First-principles data

crystal, symmetry, system, method, remark, result
CeAc2CrO6, #225, -, r2SCAN+U, -, spectral reflectance R(λ) at 450 nm 16 %; spectral reflectance R(λ) at 550 nm 16 %; spectral reflectance R(λ) at 633 nm 16 %; spectral reflectance R(λ) at 650 nm 17 %
Ba2Zn2O2TeSe, P3m1, electrons, r2SCAN+SOC, -, Seebeck coefficient at 900 K and a carrier concentration of 1e+18 cm⁻³ -492 μV K⁻¹; Seebeck coefficient at 900 K and a carrier concentration of 1e+19 cm⁻³ -295 μV K⁻¹; Seebeck coefficient at 900 K and a carrier concentration of 1e+20 cm⁻³ -111 μV K⁻¹
CaGaSn, P63/mmc, -, HSE06+SOC, -, "a-axis electrical conductivity per relaxation time σ/τ of the undoped material at 300 K 57 ×10¹⁸ per Ω m s; a-axis electrical conductivity per relaxation time σ/τ of the undoped material at 600 K 60 ×10¹⁸ per Ω m s; a-axis electrical conductivity per relaxation time σ/τ of the undoped material at 900 K 63 ×10¹⁸ per Ω m s; conductivity-to-relaxation-time ratio (undoped, c direction, 900 K) 82 ×10¹⁸ per Ω m s"
CaPtCuGa2, #119, "neutral vacant Cu site (VCu), 25-atom cell", HSE06, -, average DOS within approximately ±0.4 eV of the Fermi level 0.376 states/eV per atom
Sr2OIF, #67, -, r2SCAN+rVV10, -, modulus of elasticity in shear 16.2 GPa; Young modulus 41.7 GPa; ν 0.29; D_calc 4.62 g/cm³; bulk modulus of elasticity 31.3 GPa; universal elastic anisotropy index 1.9
TiNbVW, #216, -, r²SCAN, -, "intraband plasma frequency 5.49 eV; v_F,rms 4.61 ×10⁵ m/s; ρλ 8.87 ×10⁻¹⁶ Ω m²; degree of spin polarization of the current 22 %"
FeMnAl2, P4/mmm, "Ni substituting for Fe, 1 in 8", SevenNet-l3i5 (machine-learned potential), -, substitutional energy -0.5 eV
C6H5O2N, #2, -, r2SCAN+rVV10, -, largest phonon frequency in the Brillouin zone 3225 cm-1; centroid of the phonon DOS 1082 cm-1; Debye temp. (from avg. phonon frequency) 2075 K; largest phonon band gap 1113 cm-1; ZPE 201.1 meV/atom; heat capacity per unit mass at constant volume and 298 K 1.03 J/(g K)
Ga7AlP8, #216, "Si-on-Ga substitution (SiGa), site 4a at 0 0 0, in the growth that favours it most", r2SCAN with HSE06 band edges, -, formation energy (E_F = E_g/2) 0.18 eV
La2MgZrO6, #148, -, r²SCAN, -, atomic volume 13 A^3/atom
dolomite CaMgC2O6, R-3, +1.5% uniaxial strain along [0001], r²SCAN, -, E_strained − E_unstrained 0.491 meV/atom; uniaxial tensile stress (negative in compression) 1.326 GPa
W3Mn2, #123, -, r²SCAN, -, D_calc 15.29 g/cm³; decomposition energy (negative if stable) 236 meV/atom; E_coh per atom 5.84 eV per atom; DOS(E_F) 0.84 per eV per atom
KRuRhAs2, #119, -, r²SCAN, -, 400–700 nm absorption cross section per volume of a sphere in water in the small-particle limit 15 μm²/μm³; 700–1350 nm absorption cross section per volume of a sphere in water in the small-particle limit 3.5 μm²/μm³
Rb4O, #55, -, optB86b-vdW, -, E_f -0.7 eV per atom
Al4TiO8, C2/m, Ga on Ti's site, r2SCAN with HSE06 band edges, further charges may be stable, no. of unpaired electrons for defect charge 0 1; no. of unpaired electrons for defect charge -1 0.00
ZrIr2Co, C2/m, -, optB88-vdW+SOC, -, average DOS within approximately ±0.4 eV of the Fermi level 0.997 states/eV per atom